Simulation summary

## TiNaKGeO5 in Cmme, #67
DFT-r2SCAN results
bulk elastic modulus: 87 GPa

## 1L BiOI on an In (001) electrode
r2SCAN+rVV10 with HSE06 band edges results
remark: this method failed a lab check: a barrier's change between two contacts, against spectra
hole barrier height: 2.49 eV

## half-Heusler PtScSb, (311)-oriented surface, terminated by a half-occupied layer of Sc, with Sb beneath, from the bulk band edges
DFT-r2SCAN results
surface ionization energy: 3.55 eV

## V7Ge in Pm-3, (111) surface, ending in V over 3 V
DFT-r2SCAN results
work function φ: 3.69 eV

## SrBi2Nb2O9 in Cmc21
revPBE results
remark: the highest polar mode's
zone-centre transverse optical phonon frequency: 830 cm⁻¹

## Zr4RhSi in I422
DFT-r2SCAN results
calculated band-gap energy: 0.00 eV

## zinc-blende AlSb (110) on orthorhombic SrGd2O4 (001)
r2SCAN+rVV10 with HSE06 band edges results
remark: 4f levels left out
valence band lineup (AlSb measured from SrGd2O4): 2.63 eV
conduction band lineup (AlSb measured from SrGd2O4): -0.901 eV

## Co2CaCP in Cmcm, #63
DFT-r2SCAN results
DOS(EF): 0.32 per eV per atom